{"formula": "Sn3SeI2Br2", "sg": "P-3m1", "xc": "DFT-HSE06", "calculated Eg (direct) [eV]": 1.26}
{"formula": "RbNa2As", "sg": "Pmmn", "xc": "HSEsol", "calculated Eg (direct) [eV]": 0.61, "density ρ [g/cm³]": 2.77, "energy relative to competing phases [meV atom⁻¹]": 10}
{"formula": "wolframite-type GaTaO4", "sg": "P2/c", "xc": "DFT-r2SCAN", "calculated Eg (direct) [eV]": 4.28}
{"formula": "KLu2AuO4", "sg": "P-3m1", "xc": "DFT-HSE06", "calculated Eg (direct) [eV]": 3.66}